According to r²SCAN+rVV10, Sc3In2Se6 (space group C2/m) has an orbital-resolved DOS at E_F for Sc 3d (eV⁻¹ per Sc atom) of 0.24, an orbital-resolved DOS at E_F for In 5s (eV⁻¹ per In atom) of 0.61, an orbital-resolved DOS at E_F for In 5p (eV⁻¹ per In atom) of 0.013 and an orbital-resolved DOS at E_F for Se 4p (eV⁻¹ per Se atom) of 0.19.

According to MACE-MPA-0 (machine-learned potential), the (1 0 0) face of TiMo2Ga2 (space group P4/mbm) (6.7 Å thick film) has a surface formation energy of 2.36 J/m^2.

At the r²SCAN+rVV10 level, La8SnBi3Te4 (space group R-3m) shows a calculated bandgap of 0.00 eV.

At the DFT-r2SCAN level, Y3ScSi3 (space group P21/c) (remark: the magnetic order is undecided) shows a magnetization M of 0.18 μB per atom.

According to DFT-HSE06, the As 3d5/2 core level of chalcopyrite ZnSnAs2 (space group I-42d) has a core-level binding energy referenced to the VBM of 40.11 eV.

At the DFT-r2SCAN level, V6CrSn (space group Pm-3) shows an interband contribution to ε_2 at 3 eV of 22 and an interband contribution to ε_2 at 5 eV of 9.7.

At the DFT-r2SCAN level, SrPt2 (space group Fd-3m) shows a calculated bandgap of 0.00 eV. In experiments on it, the band gap is 0 eV (C15, a metal, no gap).

According to DFT-r2SCAN, YZr (space group Pmmn) has a NN Zr–Zr separation of 3.14 Å and a NN Y–Y separation of 3.35 Å.

At the r²SCAN+rVV10 and r²SCAN level, LiBaP (space group P63/mmc) shows a Fröhlich α (holes) of 1.28, a binding energy of the hole polaron of 40 meV, a hole-polaron mass m_pol of 0.61 m_0 and an average LO phonon energy of 31 meV.

According to G₀W₀@r²SCAN, TiSi39C40 (space group Pm) (start: r²SCAN, carriers: holes) has a single-shot GW effective mass of holes in the lightest direction of 0.93 m_0, a m_h* (G0W0, heaviest direction) of 16.65 m_0, an assured DOS mass m_d* for holes from G₀W₀ of 1.82 m_0, a hole complexity factor (G0W0) of 1.1 and an assured hole complexity factor (G0W0) of 1.1.

According to HSE12s, Hf3VN4 (space group P-6m2) has a volume per atom of 10.8 Å3/atom.

According to r²SCAN + SOC, conduction electrons in Ba2BiTaO6 (space group R-3) has a Seebeck coefficient S at T = 900 K and doping concentration 1e+18 cm⁻³ of -688 μV/K, a Seebeck coefficient S at T = 900 K and doping concentration 1e+19 cm⁻³ of -490 μV/K, a Seebeck coefficient S at T = 900 K and doping concentration 1e+20 cm⁻³ of -297 μV/K and a Seebeck coefficient S at T = 900 K and doping concentration 1e+21 cm⁻³ of -129 μV/K.